DFT results

DFT-r2SCAN run on Nb-W compound NbW5 in Cmmm finished: volume-normalised absorption cross-section of a small spherical particle in water over 400–700 nm = 11 μm²/μm³, volume-normalised absorption cross-section of a small spherical particle in water over 700–1350 nm = 4.3 μm²/μm³
DFT-HSE06 run on Ag-Li compound Ag5Li3 in P4/mmm, at 12 GPa finished: electronic DOS in a window of about ±0.2 eV centered on the Fermi energy = 0.241 states/eV per atom
r2SCAN-L run on sodium ruthenium sulfide NaRuS2 in P-3m1 finished: enthalpy of formation = -0.75 eV per atom
HSE06+SOC run on zinc gold fluoride ZnAuF5 in P-1, CB electrons finished: 300 K Seebeck coefficient when doped to 1e+18 carriers per cubic centimeter = -675 μV/K, 300 K Seebeck coefficient when doped to 1e+19 carriers per cubic centimeter = -477 μV/K, 300 K Seebeck coefficient when doped to 1e+20 carriers per cubic centimeter = -282 μV/K, 300 K Seebeck coefficient when doped to 1e+21 carriers per cubic centimeter = -114 μV/K
r2SCAN+rVV10 run on Ac2IrBr in R-3m finished: asymmetry parameter of the electric field gradient at Ac = 0.00, zz component of the Br electric-field-gradient tensor in its principal axis system = 1.95 ×10²¹ V/m², asymmetry parameter of the electric field gradient at Br = 0.00, magnitude of the Br quadrupole coupling constant = 14.5 MHz, max. NQR freq. (Br) = 7.27 MHz
DFT-r2SCAN run on Y2Fe3Al in R-3m, (0001) surface finished: work function = 3.01 eV
AMSET without the carriers' screening of phonons (r2SCAN's bands fitted to HSE06's, with spin-orbit coupling) run on Mg-Bi compound Mg3Bi2 in I-42d, temperature: 600, bands: hse06, carriers: holes, doping: 19 finished: Seebeck coefficient calculated with AMSET at 600 K and a hole concentration of 10¹⁹ cm⁻³ = 337 μV/K, maximum p-type power factor at 600 K from AMSET = 15.7 μW/(cm K²), p-type PF_max (AMSET, best axis, 600 K) = 16.4 μW/(cm K²), best-to-worst-axis S²σ ratio at 600 K from AMSET, at the hole concentration that maximises the best-axis S²σ = 1.1, peak p-type ZT at 600 K with an assumed lattice thermal conductivity = 0.59
DFT (LDA) run on chalcopyrite AgAlSe2 in I-42d, substitutional Na on the Al site (Na_Al), 25% Na finished: calculated gap between the highest occupied and lowest unoccupied levels = 0.000 eV
r2SCAN+U run on spinel ZnFe2O4 in Fd-3m, at 300 K finished: percentage ratio of third-order to harmonic forces under classical thermal sampling = 17, % of heat-carrying phonon scattering from 4ph processes = 5, percentage of lattice thermal conductivity from wave-like tunnelling = 3
r2SCAN+rVV10 run on Ca2Al(OH)6Br·2H2O in P-1 finished: Al 3p electron count per atom (filled states) = 0.7, band center ε_3p − E_VBM of occupied Al states = -3.86 eV, O 2p electron count per atom (filled states) = 5.1, band center ε_2p − E_VBM of occupied O states = -2.40 eV, H 1s electron count per atom (filled states) = 0.3, band center ε_1s − E_VBM of occupied H states = -5.71 eV
r2SCAN+rVV10 run on cubic SiGe(110) on tetragonal Bi2O2Se(103) finished: ideal work of separation = 1.40 J/m2, d_min (film–substrate) = 1.70 angstrom, interface dipole Δ = 0.834 eV
DFT-HSE06 run on CdZnTe2 in Cm finished: calculated Eg = 1.84 eV
r2SCAN+rVV10 with HSE06 band edges run on cesium potassium zirconium sulfide CsKZrS3 in C2/c, S vacancy (V_S), site 4e at 0 0.79 0.25, in the growth that favours it most (remark: further charges may be stable) finished: energy of defect formation with the Fermi level at the gap centre = 0.34 eV
r2SCAN+rVV10 run on C7H8N2S in P2_1/c finished: enthalpy of formation = -0.01 eV per atom
r2SCAN with HSE06 band edges run on potassium lithium gallium fluoride K2LiGaF6 in Fm-3m, substitutional Ni on the Li site (Ni_Li) (remark: further charges may be stable) finished: ε(0/-) − Ev = 8.97 eV
DFT-r2SCAN run on Hf3NiRh2InAl2 in Amm2 finished: unscreened plasma energy of the conduction electrons = 2.96 eV, smallest principal Drude plasma energy ħω_p = 1.66 eV, lowest plasmon energy = 15.56 eV, solar absorptivity of the opaque material = 45 %, luminous transmittance T_lum for a 10 nm thin film = 20 %, width of the hyperbolic region = 0.25 eV
r2SCAN+U run on strontium titanium ruthenium oxide Sr3TiRuO7 in I4mm finished: calculated density = 5.57 g/cm^3, energy relative to competing phases = 4 meV per atom, density of states at the Fermi level = 0.11 per eV per atom
r2SCAN+SOC run on strontium palladium platinum oxide SrPdPt2O6 in Cmmm, hole transport (remark: The undoped crystal's own electrons and holes change the coefficient by 10 μV/K or more up to 10¹⁸ per cm³ at 300 K, up to 10²⁰ at 600 K and up to 10²⁰ at 900 K, and the second set's often at heavier doping and lower temperature too. Those values hang on the gap, and on giving electrons and holes the same relaxation time. r2SCAN usually makes a gap too narrow. HSE06 gives these bands a gap of 1.67 eV) finished: 300 K Seebeck coefficient when doped to 1e+18 carriers per cubic centimeter = 696 μV/K, 300 K Seebeck coefficient when doped to 1e+19 carriers per cubic centimeter = 510 μV/K, 300 K Seebeck coefficient when doped to 1e+20 carriers per cubic centimeter = 314 μV/K, 300 K Seebeck coefficient when doped to 1e+21 carriers per cubic centimeter = 129 μV/K
DFT-r2SCAN run on CsTlO2 in P63/mmc finished: energy separation to the next band at the valence band maximum = 0.24 eV
DFT-r2SCAN run on indium scandium gallium nitride In2Sc3Ga2N7 in I4mm finished: cell parameter a = 3.185 angstrom, unit-cell parameter c = 31.34 angstrom, calculated density = 6.289 g/cm^3, average distance from each atom to its closest neighbor = 2.177 angstrom
r2SCAN+rVV10 run on rubidium barium tantalum sulfide RbBaTaS4 in P2_1/m finished: enthalpy of formation = -1.71 eV per atom
DFT-r2SCAN run on Rb2Mg5B4N8 in C2/c finished: total magnetic moment per atom = 0.00 μB per atom
DFT-r2SCAN run on MgIrAgZn in F-43m finished: interband part of Im ε(ω) at a photon energy of 0.5 eV = 82, interband part of Im ε(ω) at a photon energy of 0.75 eV = 28, interband part of Im ε(ω) at a photon energy of 1 eV = 23, interband part of Im ε(ω) at a photon energy of 1.25 eV = 23, interband part of Im ε(ω) at a photon energy of 1.5 eV = 15, interband part of Im ε(ω) at a photon energy of 2 eV = 14
DFT-r2SCAN run on BaPtTeO6 in P312, at 300 K finished: median velocity of phonons carrying heat along the best-conducting direction = 2.0 km s⁻¹, median phonon lifetime (heat-carrying modes, κ_max direction) = 13 ps